Simulation summary

InGaZnO4 (space group P2/m), Li on Zn's site next to a vacancy of Ga, an ordered alloy; DFT-HSE06 (remark: Li_Zn–v_Ga(0) can rearrange into a lower defect; Li_Zn–v_Ga can rearrange into a lower defect; the host may rearrange around v_Ga(0); v_Ga can rearrange into a lower defect); binding energy (positive if they attract) (Fermi level at mid-gap): 0.63 eV; binding energy (positive if they attract) (between neutral defects): 1.53 eV
GaAs, pair made of an O-on-As substitution and a B-on-Ga substitution; DFT-HSE06; binding energy (positive if they attract) (B_Ga(0) + O_As(+1) → B_Ga–O_As(+1)): 0.14 eV
monoclinic HfO2 (space group P21/c), Zr on Hf's site next to interstitial Li; DFT-HSE06 (remark: some electrons of Zr_Hf–Li_i(-1) may be the host's own; some electrons of Li_i(-1) may be the host's own); binding energy (positive if they attract) (Zr_Hf(0) + Li_i(-1) → Zr_Hf–Li_i(-1)): 0.33 eV
ordered Hf0.5Zr0.5O2 (space group #7), pair made of a Mg-on-Hf substitution and an Al-on-Hf substitution, long-range-ordered alloy; PBE0 (remark: the host may rearrange around Al_Hf–Mg_Hf(-1)); binding energy (positive if they attract) (Al_Hf(0) + Mg_Hf(-1) → Al_Hf–Mg_Hf(-1)): 1.43 eV
monoclinic ZrO2 (space group #14), pair made of a Si-on-Zr substitution and a Ge-on-Zr substitution; DFT-r2SCAN (remark: a level of Ge_Zr–Si_Zr may be missing); binding energy (positive if they attract) (Ge_Zr(0) + Si_Zr(+1) → Ge_Zr–Si_Zr(+1)): 0.58 eV; binding energy (positive if they attract) (Ge_Zr(0) + Si_Zr(0) → Ge_Zr–Si_Zr(0)): 0.49 eV; binding energy (positive if they attract) (Ge_Zr(-2) + Si_Zr(0) → Ge_Zr–Si_Zr(-2)): 0.58 eV
AlN, pair made of interstitial N and an O-on-N substitution; PBE0 (remark: O_N–N_i(+2) is lower with its parts further apart; the host may rearrange around O_N–N_i(+2)); binding energy (positive if they attract) (O_N(+1) + N_i(+1) → O_N–N_i(+2)): -1.19 eV
Si, pair made of substitutional Au and substitutional Al; DFT-HSE06; binding energy (positive if they attract) (Fermi level at the valence band's top): 1.32 eV; binding energy (positive if they attract) (Fermi level at mid-gap): 0.78 eV; binding energy (positive if they attract) (Fermi level at the conduction band's bottom): 0.46 eV; binding energy (positive if they attract) (between neutral defects): 1.35 eV
GaN, pair made of a Zn-on-Ga substitution and an O-on-N substitution; DFT-r2SCAN; binding energy (positive if they attract) (O_N(+1) + Zn_Ga(-1) → O_N–Zn_Ga(0)): 0.85 eV